Within r²SCAN, a F-on-O substitution (F_O) (site 5 of 7) in Ti13Ba2O22 in Cmce, no. 64 (1-in-44 replacement) is found to have a ΔE_sub of 0.64 eV.
Ag(111) [Fm-3m] on a B6P(0001) [R-3m] substrate was studied in r2SCAN+rVV10 (remark: this method failed a lab check: work of separation), where its work of separation W_sep equals 2.35 J m⁻².
BiTiTaO6 in P-31c was studied in HSE, where its theoretical Eg equals 2.98 eV.
IrNb2Ta3 in Cmmm, no. 65 was studied in r²SCAN, where its ⟨V_Bader⟩(Ta) equals 16.3 Å^3, its ⟨V_Bader⟩(Nb) equals 16.1 Å^3 and its ⟨V_Bader⟩(Ir) equals 22.1 Å^3.
Within TM, PbPd2Dy in Fm-3m, no. 225 is found to have a total magnetic moment per atom of 1.20 μB per atom.
Mn2Y2GeSiC in Cm, no. 8 was studied in r²SCAN (remark: metallic, and in good metals electrons carry most of the heat), where its B/G equals 1.52, its compressional wave velocity equals 5.68 km s⁻¹, its vt equals 3.36 km s⁻¹, its average acoustic velocity equals 3.72 km s⁻¹, its θD equals 432 K and its minimal lattice thermal conductivity (k_min) equals 1.0 W m-1 K-1.
Within r²SCAN, a neutral vacant Si site (Va_Si) in Rh3RuLa2Si4 in P-4m2, no. 115 (2g site at (0, 0.5, 0.62), under Si-rich conditions) is found to have a defect formation energy (no ionic relaxation) of 3.24 eV and a net moment change of 0.0 Bohr magnetons.
Within r²SCAN, La7GdO12 in I212121 is found to have an electron effective mass me* along the b direction of 0.72 mₑ, a me* along a of 0.74 mₑ and an electron m* (∥ c) of 0.74 mₑ.
Zn3Cu3Ir2 in Pmmm, no. 47 was studied in r²SCAN, where its shortest Cu–Cu distance equals 2.53 Å, its minimum Cu–Zn interatomic distance equals 2.54 Å and its minimum Ir–Zn interatomic distance equals 2.55 Å.
D022 niobium trialuminide was studied in r²SCAN, where its phonon free energy Fph(50 K) equals 49 meV atom⁻¹, its phonon free energy Fph(100 K) equals 48 meV atom⁻¹, its phonon free energy Fph(200 K) equals 39 meV atom⁻¹, its phonon free energy Fph(298 K) equals 21 meV atom⁻¹, its phonon free energy Fph(600 K) equals -75 meV atom⁻¹ and its phonon free energy Fph(1000 K) equals -260 meV atom⁻¹.
Within HSE, a neutral Hf-on-Ti antisite in Hf2Ti2VN5 in R-3m (40-atom cell) is found to have a D(E) averaged from about 0.4 eV below to about 0.4 eV above EF of 0.308 states/eV per atom.
Within r²SCAN, TaSr2Rb3O6 in C2/m, no. 12 is found to have a hole mass 4° off the a-axis of 3.4 mₑ, a b-axis hole effective mass of 4.8 mₑ and a hole eff. mass (4° from ab-plane normal) of 9.2 mₑ.